Simulation summary

When tetragonal SbTe$_3$ in P4/mmm is calculated with r2SCAN+rVV10, the absorptive part of the interband relative permittivity at 0.5 eV is 85, the absorptive part of the interband relative permittivity at 0.75 eV is 59, the absorptive part of the interband relative permittivity at 1 eV is 32, the absorptive part of the interband relative permittivity at 1.25 eV is 17, the absorptive part of the interband relative permittivity at 1.5 eV is 9.4 and the absorptive part of the interband relative permittivity at 2 eV is 3.9.
When monoclinic SnPdAs in P2$_1$/c is calculated with r²SCAN, the absorptive part of the interband relative permittivity at 0.5 eV is 48, the absorptive part of the interband relative permittivity at 0.75 eV is 36, the absorptive part of the interband relative permittivity at 1 eV is 28, the absorptive part of the interband relative permittivity at 1.25 eV is 26, the absorptive part of the interband relative permittivity at 1.5 eV is 27 and the absorptive part of the interband relative permittivity at 2 eV is 28.
When Y6SnGe2Te3 in C2/m is calculated with r2SCAN+rVV10, the absorptive part of the interband relative permittivity at 3 eV is 9.2 and the absorptive part of the interband relative permittivity at 5 eV is 9.7.
When monoclinic MgCuSbSe$_3$ in P2$_1$/m is calculated with r²SCAN, the absorptive part of the interband relative permittivity at 0.5 eV is 6.1, the absorptive part of the interband relative permittivity at 0.75 eV is 6.1, the absorptive part of the interband relative permittivity at 1 eV is 4.5, the absorptive part of the interband relative permittivity at 1.25 eV is 2.7, the absorptive part of the interband relative permittivity at 1.5 eV is 2.4 and the absorptive part of the interband relative permittivity at 2 eV is 4.5.
When orthorhombic ZnZrMg$_2$ in Pmmm is calculated with r²SCAN, the absorptive part of the interband relative permittivity at 0.5 eV is 51, the absorptive part of the interband relative permittivity at 0.75 eV is 36, the absorptive part of the interband relative permittivity at 1 eV is 28, the absorptive part of the interband relative permittivity at 1.25 eV is 19, the absorptive part of the interband relative permittivity at 1.5 eV is 17 and the absorptive part of the interband relative permittivity at 2 eV is 12.
We ran r2SCAN+rVV10 on Sr2GaN in Pnma and found that its absorptive part of the interband relative permittivity at 0.5 eV is 46, its absorptive part of the interband relative permittivity at 0.75 eV is 29, its absorptive part of the interband relative permittivity at 1 eV is 14, its absorptive part of the interband relative permittivity at 1.25 eV is 8.9, its absorptive part of the interband relative permittivity at 1.5 eV is 4.1 and its absorptive part of the interband relative permittivity at 2 eV is 3.4.
When Sc2PdIn in P4/mmm is calculated with r²SCAN, the absorptive part of the interband relative permittivity at 3 eV is 9.0 and the absorptive part of the interband relative permittivity at 5 eV is 12.
We ran r²SCAN on monoclinic GaAgLa in C2/m and found that its absorptive part of the interband relative permittivity at 3 eV is 7.9 and its absorptive part of the interband relative permittivity at 5 eV is 6.7.
When tetragonal Bi$_2$ZnLa in P4/nmm is calculated with r2SCAN+rVV10, the absorptive part of the interband relative permittivity at 3 eV is 21 and the absorptive part of the interband relative permittivity at 5 eV is 5.8.
When orthorhombic La$_4$SbNSe$_2$ in Cmcm is calculated with r2SCAN+rVV10, the absorptive part of the interband relative permittivity at 3 eV is 7.1 and the absorptive part of the interband relative permittivity at 5 eV is 6.3.
We ran r²SCAN on rhombohedral Zn$_{15}$Rh$_2$Sc$_2$ in R-3m and found that its absorptive part of the interband relative permittivity at 0.5 eV is 165, its absorptive part of the interband relative permittivity at 0.75 eV is 91, its absorptive part of the interband relative permittivity at 1 eV is 59, its absorptive part of the interband relative permittivity at 1.25 eV is 36, its absorptive part of the interband relative permittivity at 1.5 eV is 24 and its absorptive part of the interband relative permittivity at 2 eV is 16.
We ran r²SCAN on tetragonal BiSn$_3$Mg$_4$Sr$_2$ in P-4m2 and found that its absorptive part of the interband relative permittivity at 0.5 eV is 10, its absorptive part of the interband relative permittivity at 0.75 eV is 7.9, its absorptive part of the interband relative permittivity at 1 eV is 4.4, its absorptive part of the interband relative permittivity at 1.25 eV is 4.2, its absorptive part of the interband relative permittivity at 1.5 eV is 7.2 and its absorptive part of the interband relative permittivity at 2 eV is 17.